{"formula": "Co3Ag on amorphous SiO2", "xc": "r2SCAN with HSE06 band edges", "remark": "a learned potential made the glass; doubtful", "hole injection barrier [eV]": 5.323}
{"formula": "Sc3Ti on amorphous HfSiO4", "xc": "r2SCAN with HSE06 band edges", "remark": "a learned potential made the glass; doubtful", "hole injection barrier [eV]": 4.903}
{"formula": "crystalline Ni on an a-ZrO2 substrate", "xc": "r2SCAN with HSE06 band edges", "remark": "a learned potential made the glass; doubtful", "hole injection barrier [eV]": 3.353, "measured": "Ni on ZrO2 (cubic): Schottky barrier for holes = 3.76 eV (single crystal, (001) face, yttria-stabilised, about 0.5 monolayer Al at interface, XPS)"}
{"formula": "largely disordered Be3Sc on an a-HfSiO4 substrate", "xc": "r2SCAN with HSE06 band edges", "remark": "a learned potential made the glass; doubtful", "hole injection barrier [eV]": 5.055}
{"formula": "crystalline OsPt on amorphous Al2O3 with 2 O/nm² between them", "xc": "r2SCAN with HSE06 band edges", "remark": "a learned potential made the glass; doubtful", "hole injection barrier [eV]": 3.16}
{"formula": "PtTa on an a-HfSiO4 substrate", "xc": "r2SCAN with HSE06 band edges", "remark": "a learned potential made the glass; doubtful", "hole injection barrier [eV]": 4.279}
{"formula": "crystalline WC on amorphous HfSiO4", "xc": "r2SCAN with HSE06 band edges", "remark": "a learned potential made the glass; doubtful", "hole injection barrier [eV]": 4.339}
{"formula": "amorphous Ta0.9Nb0.1O2.5 on GaN", "xc": "r2SCAN with hybrid band edges", "remark": "a learned potential made the glass", "valence band lineup (GaN measured from Ta0.9Nb0.1O2.5) [eV]": 1.259}
{"formula": "HfPd on amorphous HfSiO4", "xc": "r2SCAN with HSE06 band edges", "remark": "a learned potential made the glass; doubtful", "hole injection barrier [eV]": 4.847}
{"formula": "largely disordered Ba3W on an a-HfO2 substrate, with 4.5 interfacial O atoms per nm²", "xc": "r2SCAN with HSE06 band edges", "remark": "a learned potential made the glass; doubtful", "hole injection barrier [eV]": 4.718}
{"formula": "crystalline Pt3Au on an a-Al2O3 substrate, with 2 interfacial O atoms per nm²", "xc": "r2SCAN with HSE06 band edges", "remark": "a learned potential made the glass; doubtful", "hole injection barrier [eV]": 2.717}
{"formula": "largely disordered CaCd on an a-Al2O3 substrate, with 2 interfacial O atoms per nm²", "xc": "r2SCAN with HSE06 band edges", "remark": "a learned potential made the glass; doubtful", "hole injection barrier [eV]": 5.205}
{"formula": "Sb on an a-HfO2 substrate", "xc": "r2SCAN with HSE06 band edges", "remark": "a learned potential made the glass; doubtful", "hole injection barrier [eV]": 3.39}
{"formula": "Pt3Tc on amorphous SiO2", "xc": "r2SCAN with HSE06 band edges", "remark": "a learned potential made the glass; doubtful", "hole injection barrier [eV]": 4.31}
{"formula": "amorphous Lu0.8Si0.2O1.6 on 4H-SiC", "xc": "r2SCAN with hybrid band edges", "remark": "a learned potential made the glass", "valence band lineup (4H-SiC measured from Lu0.8Si0.2O1.6) [eV]": 2.361}
{"formula": "crystalline Mo3Ru on an a-ZrO2 substrate, with 7 interfacial O atoms per nm²", "xc": "r2SCAN with HSE06 band edges", "remark": "a learned potential made the glass; doubtful", "hole injection barrier [eV]": 3.349}
{"formula": "Hf3Co on an a-HfO2 substrate", "xc": "r2SCAN with HSE06 band edges", "remark": "a learned potential made the glass; doubtful", "hole injection barrier [eV]": 4.365}
{"formula": "a-Ge0.6Mg0.4O1.6/GaN", "xc": "r2SCAN with hybrid band edges", "remark": "a learned potential made the glass", "valence band lineup (GaN measured from Ge0.6Mg0.4O1.6) [eV]": 1.82}
{"formula": "Sb2Te(0001) (P-3m1)/Bi2Se3(0001) (R-3m)", "xc": "r2SCAN+rVV10 with HSE06 band edges", "remark": "this method failed a lab check: a barrier's change between two metals on one substrate", "hole injection barrier [eV]": 1.17}
{"formula": "BaW on amorphous Al2O3", "xc": "r2SCAN with HSE06 band edges", "remark": "a learned potential made the glass; doubtful", "hole injection barrier [eV]": 5.042}
{"formula": "largely disordered HfIr on amorphous HfO2 with 2 O/nm² between them", "xc": "r2SCAN with HSE06 band edges", "remark": "a learned potential made the glass; doubtful", "hole injection barrier [eV]": 4.112}
{"formula": "Zr3Ni on an a-SiO2 substrate", "xc": "r2SCAN with HSE06 band edges", "remark": "a learned potential made the glass; doubtful", "hole injection barrier [eV]": 5.752}
{"formula": "W3Ta on amorphous HfSiO4", "xc": "r2SCAN with HSE06 band edges", "remark": "a learned potential made the glass; doubtful", "hole injection barrier [eV]": 4.607}
{"formula": "a-Ga2Zn2O5/4H-SiC", "xc": "r2SCAN with hybrid band edges", "remark": "a learned potential made the glass", "valence band lineup (4H-SiC measured from Ga2Zn2O5) [eV]": 1.849}
{"formula": "W3La on an a-SiO2 substrate", "xc": "r2SCAN with HSE06 band edges", "remark": "a learned potential made the glass; doubtful", "hole injection barrier [eV]": 5.937}
{"formula": "crystalline TiZrN2 on an a-Al2O3 substrate", "xc": "r2SCAN with HSE06 band edges", "remark": "a learned potential made the glass; doubtful", "hole injection barrier [eV]": 5.114}
{"formula": "amorphous ZrO2 on GaN(0001)", "xc": "r2SCAN with hybrid band edges", "remark": "a learned potential made the glass; this method failed its lab check", "valence band lineup (GaN measured from ZrO2) [eV]": 1.11, "CBM of ZrO2 above the VBM of GaN [eV]": 4.42, "measured": "the interface of GaN with ZrO2: valence band offset = 1 eV (GaN's edge is the higher, film, ZrO2 by atomic layer deposition, XPS)"}
{"formula": "single-layer Bi2Se3/Ti2CCl2 interface", "xc": "r2SCAN+rVV10 with HSE06 band edges", "remark": "this method failed a lab check: a barrier's change between two contacts, against spectra", "hole injection barrier [eV]": 1.54}
{"formula": "a-Nb0.8P0.2O2.5/4H-SiC", "xc": "r2SCAN with hybrid band edges", "remark": "a learned potential made the glass", "valence band lineup (4H-SiC measured from Nb0.8P0.2O2.5) [eV]": 1.992}
{"formula": "single-layer BiOBr/Ti3C2Cl2 interface", "xc": "r2SCAN+rVV10 with HSE06 band edges", "remark": "this method failed a lab check: a barrier's change between two contacts, against spectra", "hole injection barrier [eV]": 3.23}
{"formula": "Bi3Co on an a-HfO2 substrate", "xc": "r2SCAN with HSE06 band edges", "remark": "a learned potential made the glass; doubtful", "hole injection barrier [eV]": 3.485}
{"formula": "single-layer BiOCl/Ti(10-11) interface", "xc": "r2SCAN+rVV10 with HSE06 band edges", "remark": "the sheet didn't stay whole; this method failed a lab check: a barrier's change between two contacts, against spectra", "hole injection barrier [eV]": 2.75}